DFT results

| formula | space group | functional | result |
|---|---|---|---|
| Rb2AgRhI6 | Fm-3m, #225 | r2SCAN+rVV10 | cell volume V (40 atoms) 1438 Å³; volume per atom 35.96 Å³ |
| HfTeH2 | R3m, #160 | HSE06 | volume of the unit cell (hexagonal axes) 162.6 Å³; number of formula units Z 3; volume per atom 13.55 Å³ |
| cubic perovskite BaNbO3 | Pm-3m | r2SCAN | volume of the unit cell 68.95 Å³; number of atoms in the cell 5; volume per atom 13.79 Å³ |
| LuRu2Ge2 | I4/mmm, #139 | r2SCAN | unit cell volume (10 atoms) 172.5 Å³ |